First-principles data

Calculations on the cubic Rb₂B₁₂H₁₂(111) surface in Fm-3, #202 (terminated by 3 H over Rb, from the bulk band edges) with hybrid DFT (HSE06) yield an E_vac − E_CBM of 0.81 eV.